Simulation summary

NiCoTi4As2 [Pm, #6]
functional: r²SCAN
rigidity modulus: 80.8 GPa
Young's modulus: 206 GPa
lateral contraction ratio ν: 0.28
mass per unit volume: 6.43 g/cc
bulk modulus under hydrostatic loading: 151 GPa
A^U: 0.70